crystal  space group  method  result
NaCuPaSe3  Cmcm  DFT-r2SCAN  volume of the unit cell (24 atoms) 595.4 Å³; volume per atom 24.81 Å³
Au5Ag  P-1, no. 2  DFT-PBEsol  volume of the conventional unit cell (6 atoms) 101.6 Å³; volume per atom 16.93 Å³
Ni2Fe3  P4/mmm, no. 123  EAM (force field)  unit cell volume (Z = 2) 114.3 Å³
Ga3Au2Li3  P-4m2, no. 115  DFT-PBEsol  conventional cell volume (Z = 1) 118.7 Å³
AlMg  Pmma, no. 51  DFT-r2SCAN  cell volume (4 atoms) 74.90 Å³
Al4Ga2ZnLa  P4/mmm, no. 123  vdW-DF-C09  volume of the conventional unit cell 154.2 Å³; number of atoms in the cell 8
Pd4GeSi3  R3, no. 146  PET-OMat-S (machine-learned potential)  unit cell volume (hexagonal axes) 359.7 Å³; number of formula units Z 3; volume per atom 14.99 Å³
La2PtGa8  P4/mmm  DFT-r2SCAN  cell volume (Z = 1) 226.4 Å³
SnInPd  F-43m, no. 216  PET-OMat-S (machine-learned potential)  cell volume V (12 atoms) 276.4 Å³; volume per atom 23.04 Å³
W  Im-3m  GFN1-xTB (tight binding)  volume of the unit cell (2 atoms) 34.16 Å³; volume per atom 17.08 Å³
In3AuBa2  Cm, no. 8  DFT-r2SCAN  unit cell volume 373.6 Å³; number of atoms in the cell 12
PdFeSb6  C2/m, no. 12  DFT-r2SCAN  conventional cell volume (32 atoms) 790.1 Å³